Simulation summary

formula; space group; method; result
fluorite-type SiO2; -; rev-vdW-DF2; unit cell volume (12 atoms) 95.25 Å³
Ca1 In1 Zn1; P6_3/mmc; r2SCAN; "unit cell volume 142.4 Å³; number of atoms in the cell 6"
Pb1 S1; C2/m; r2SCAN+rVV10; unit cell volume (Z = 32) 2209 Å³
Cd4 Hg2 Te7 Tl2; Cm; r2SCAN+rVV10; "unit cell volume (30 atoms) 1027 Å³; volume per atom 34.24 Å³"
ZnCl2; I-42d; r2SCAN; "unit cell volume 309.7 Å³; number of formula units Z 4"
Zn3WN4; I-42m; HISS; unit cell volume (Z = 2) 193.0 Å³
Li2 O2 Sr1; P-3m1; MS1; unit cell volume (Z = 1) 60.29 Å³
Cd3 Mg2 S4 Se1; R3m; HSE06; "unit cell volume (hexagonal axes, 30 atoms) 751.0 Å³; volume per atom 25.03 Å³"
Mo1 Sr2 Te6 Ti1; P-3m1; PBEsol; "unit cell volume 288.9 Å³; number of atoms in the cell 10"
Au1 Li3 O3; P4_2/mnm; r2SCAN; unit cell volume (Z = 4) 295.4 Å³
Te1 Zn1; P6_3mc; r2SCAN+rVV10; unit cell volume (Z = 16) 899.5 Å³
Bi1 Na3 Se3; P2_13; PET-OMAD-S (machine-learned potential); "unit cell volume (Z = 4) 694.6 Å³; volume per atom 24.81 Å³"